## YF3 (space group P63/m), interstitial F, in the growth that favours it most
r²SCAN with HSE06 band edges results
formation energy at the VBM for charge state +1: 0.71 eV
formation energy at the VBM for charge state 0: 2.05 eV
formation energy at the VBM for charge state -1: 6.27 eV

## alpha-vanadium pentoxide, lithium at an interstitial site, at the chemical potential limit most favorable to the defect
r²SCAN+rVV10 with HSE06 band edges results
remark: further charges may be stable
formation energy at the VBM for charge state +1: -2.23 eV
formation energy at the VBM for charge state 0: 0.62 eV

## Na2Cu4S3 (space group C2/m), erbium replacing sodium, Wyckoff position 4i (0.17, 0, 0.34), at the chemical potential limit that most favours the defect
r²SCAN with HSE06 band edges results
remark: further charges may be stable
formation energy at the VBM for charge state 0: 1.95 eV

## Sn2O(SO4) (tin(II) oxysulfate) (space group P-42_1c), copper at an interstitial site, at the chemical potential limit most favorable to the defect
r²SCAN with HSE06 band edges results
remark: further charges may be stable
formation energy at the VBM for charge state +2: -1.32 eV
formation energy at the VBM for charge state +1: -0.27 eV
formation energy at the VBM for charge state 0: 3.05 eV
formation energy at the VBM for charge state -1: 5.71 eV

## Ge2SeS (space group Pmc2_1), sulfur on the germanium site, Wyckoff site 2b, x = 0.5, y = 0.36, z = 0.25, growth conditions minimizing the defect formation energy
r²SCAN+rVV10 with HSE06 band edges results
remark: further charges may be stable
formation energy at the VBM for charge state +2: 2.28 eV
formation energy at the VBM for charge state +1: 2.07 eV
formation energy at the VBM for charge state 0: 2.00 eV
formation energy at the VBM for charge state -2: 3.32 eV

## Cs4Mg3H10 (space group Cmce), interstitial Li, in equilibrium with the phases into which the crystal would decompose
r²SCAN with HSE06 band edges results
remark: further charges may be stable
formation energy at the VBM for charge state +1: -1.91 eV

## MoO3 (space group Pna21), F on O's site, site 4a at 0.2 0.29 0.46, in the growth that favours it most
r²SCAN with HSE06 band edges results
remark: further charges may be stable
formation energy at the VBM for charge state +1: -2.44 eV

## CuScSb2S5 (space group Cmc21), Cu vacancy, in the growth that favours it most
r²SCAN+rVV10 with HSE06 band edges results
formation energy at the VBM for charge state 0: 1.32 eV
formation energy at the VBM for charge state -1: 1.35 eV

## P2TeS6 (space group R3), hydrogen at an interstitial site, at the chemical potential limit most favorable to the defect
r²SCAN+rVV10 with HSE06 band edges results
remark: further charges may be stable
formation energy at the VBM for charge state +3: 0.79 eV
formation energy at the VBM for charge state +1: 0.03 eV
formation energy at the VBM for charge state -1: 2.30 eV

## YWN3 (space group P2_1/m), tungsten on the nitrogen site, Wyckoff position 2e at (0.07, 0.25, 0.65), chemical potentials fixed by the host's decomposition products
r²SCAN with HSE06 band edges results
remark: further charges may be stable
formation energy at the VBM for charge state +2: 1.99 eV
formation energy at the VBM for charge state +1: 3.78 eV
formation energy at the VBM for charge state 0: 6.14 eV
formation energy at the VBM for charge state -1: 8.72 eV

## LiTlS (space group P4/nmm), thallium-site vacancy, at the chemical potential limit most favorable to the defect
r²SCAN+rVV10 with HSE06 band edges results
formation energy at the VBM for charge state 0: 1.27 eV
formation energy at the VBM for charge state -1: 1.28 eV

## MgZnO2 (space group R-3m), magnesium on the zinc site, at the chemical potential limit most favorable to the defect
r²SCAN with HSE06 band edges results
remark: Its formation energy is below zero at every Fermi level, so either the crystal takes up this defect in bulk, or a competing phase that would limit it isn't listed
formation energy at the VBM for charge state 0: -0.32 eV